According to DFT-r2SCAN, CdZnGe$_{2}$As$_{4}$ (I$\bar{4}$) (300 K) has a phonon thermal conductivity of 10 W m-1 K-1, a lattice contribution to thermal conductivity in the isotopically pure limit of 10 W m-1 K-1, a lattice thermal conductivity at a crystallite size of 100 nm of 4.1 W m-1 K-1, a lattice contribution to the thermal diffusivity of 6.3 mm²/s, an isochoric heat capacity per unit volume of 1.63 MJ/(m³ K) and a C$_{v}$-weighted anharmonic phonon linewidth as % of frequency of 1.0.
At the DFT-r2SCAN level, FeSeS (P21/c) (at 600 K) shows a κ$_{L}$ along a of 11 W m-1 K-1, a lattice contribution to the b-axis thermal conductivity of 12 W m-1 K-1 and a κ$_{L}$,c of 12 W m-1 K-1.
At the DFT-r2SCAN level, MnAlSi (I4mm) (at 300 K) shows a κ$_{L}$ along a of 37 W m-1 K-1, a lattice contribution to the b-axis thermal conductivity of 37 W m-1 K-1 and a κ$_{L}$,c of 32 W m-1 K-1.
At the r²SCAN+U level, In$_{2}$GaVO$_{6}$ (R3) (300 K) shows a phonon thermal conductivity of 7.0 W m-1 K-1, a lattice contribution to thermal conductivity in the isotopically pure limit of 7.0 W m-1 K-1, a lattice thermal conductivity at a crystallite size of 100 nm of 4.5 W m-1 K-1, a lattice contribution to the thermal diffusivity of 2.4 mm²/s, an isochoric heat capacity per unit volume of 2.89 MJ/(m³ K) and a C$_{v}$-weighted anharmonic phonon linewidth as % of frequency of 2.4.
According to DFT-r2SCAN, LaInO$_{3}$ (P6$_{3}$cm) (600 K) has a phonon thermal conductivity of 5.6 W m-1 K-1, a lattice contribution to thermal conductivity in the isotopically pure limit of 5.6 W m-1 K-1, a lattice thermal conductivity at a crystallite size of 100 nm of 3.3 W m-1 K-1, a lattice contribution to the thermal diffusivity of 2.2 mm²/s, an isochoric heat capacity per unit volume of 2.51 MJ/(m³ K) and a C$_{v}$-weighted anharmonic phonon linewidth as % of frequency of 5.6.
According to r²SCAN+rVV10, InSeS (P21/c) (at 300 K) has a κ$_{L}$ along a of 2.6 W m-1 K-1, a lattice contribution to the b-axis thermal conductivity of 1.4 W m-1 K-1 and a κ$_{L}$,c of 2.4 W m-1 K-1.
At the DFT-r2SCAN level, SrVO$_{2}$(PO$_{4}$) (P2$_{1}$/c) (600 K) shows a phonon thermal conductivity of 1.4 W m-1 K-1, a lattice contribution to thermal conductivity in the isotopically pure limit of 1.4 W m-1 K-1, a lattice thermal conductivity at a crystallite size of 100 nm of 1.3 W m-1 K-1, a lattice contribution to the thermal diffusivity of 0.49 mm²/s, an isochoric heat capacity per unit volume of 2.87 MJ/(m³ K) and a C$_{v}$-weighted anharmonic phonon linewidth as % of frequency of 4.9.
According to DFT-r2SCAN, Ca$_{6}$Sn$_{2}$NF (Fm$\bar{3}$m) (300 K) has a phonon thermal conductivity of 3.4 W m-1 K-1, a lattice contribution to thermal conductivity in the isotopically pure limit of 3.5 W m-1 K-1, a lattice thermal conductivity at a crystallite size of 100 nm of 2.8 W m-1 K-1, a lattice contribution to the thermal diffusivity of 2.1 mm²/s, an isochoric heat capacity per unit volume of 1.63 MJ/(m³ K) and a C$_{v}$-weighted anharmonic phonon linewidth as % of frequency of 2.5.
At the DFT-r2SCAN level, γ-Zn$_{3}$(PO$_{4}$)$_{2}$ (P2$_{1}$/c) (300 K) shows a phonon thermal conductivity of 1.3 W m-1 K-1, a lattice contribution to thermal conductivity in the isotopically pure limit of 1.3 W m-1 K-1, a lattice thermal conductivity at a crystallite size of 100 nm of 1.2 W m-1 K-1, a lattice contribution to the thermal diffusivity of 0.58 mm²/s, an isochoric heat capacity per unit volume of 2.31 MJ/(m³ K) and a C$_{v}$-weighted anharmonic phonon linewidth as % of frequency of 5.2.
At the r²SCAN+U level, MgFeCrO$_{4}$ (Imma) (300 K) shows a phonon thermal conductivity of 32 W m-1 K-1, a lattice contribution to thermal conductivity in the isotopically pure limit of 32 W m-1 K-1, a lattice thermal conductivity at a crystallite size of 100 nm of 13 W m-1 K-1, a lattice contribution to the thermal diffusivity of 11 mm²/s, an isochoric heat capacity per unit volume of 2.88 MJ/(m³ K) and a C$_{v}$-weighted anharmonic phonon linewidth as % of frequency of 0.90.
At the r²SCAN+U level, Ba$_{2}$CoSbO$_{6}$ (I4/mmm) (300 K) shows a phonon thermal conductivity of 5.2 W m-1 K-1, a lattice contribution to thermal conductivity in the isotopically pure limit of 5.2 W m-1 K-1, a lattice thermal conductivity at a crystallite size of 100 nm of 3.8 W m-1 K-1, a lattice contribution to the thermal diffusivity of 2.0 mm²/s, an isochoric heat capacity per unit volume of 2.56 MJ/(m³ K) and a C$_{v}$-weighted anharmonic phonon linewidth as % of frequency of 2.2.
According to DFT-r2SCAN, La$_{3}$Y$_{13}$O$_{24}$ (C2) (600 K) has a κ$_{L}$ along a of 4.1 W m-1 K-1, a lattice contribution to the b-axis thermal conductivity of 4.0 W m-1 K-1 and a κ$_{L}$,c of 4.2 W m-1 K-1.
According to DFT-r2SCAN, Eu5Ru2O12 (C2/m) (at 600 K) has a κ$_{L}$ along a of 3.9 W m-1 K-1, a lattice contribution to the b-axis thermal conductivity of 5.2 W m-1 K-1 and a κ$_{L}$,c of 3.4 W m-1 K-1.
At the DFT-r2SCAN level, Na$_{3}$Ca$_{3}$GaP$_{4}$ (P6$_{3}$mc) (300 K) shows a κ$_{L}$ along a of 1.7 W m-1 K-1, a lattice contribution to the b-axis thermal conductivity of 1.7 W m-1 K-1 and a κ$_{L}$,c of 2.0 W m-1 K-1.
According to r²SCAN+rVV10, CrPSe$_{2}$S$_{2}$ (C2/m) (600 K) has a phonon thermal conductivity of 3.6 W m-1 K-1, a lattice contribution to thermal conductivity in the isotopically pure limit of 3.6 W m-1 K-1, a lattice thermal conductivity at a crystallite size of 100 nm of 2.4 W m-1 K-1, a lattice contribution to the thermal diffusivity of 2.0 mm²/s, an isochoric heat capacity per unit volume of 1.82 MJ/(m³ K) and a C$_{v}$-weighted anharmonic phonon linewidth as % of frequency of 1.9.
According to DFT-r2SCAN, AlH3 (Cmcm) (at 600 K) has a κ$_{L}$ along a of 13 W m-1 K-1, a lattice contribution to the b-axis thermal conductivity of 11 W m-1 K-1 and a κ$_{L}$,c of 19 W m-1 K-1.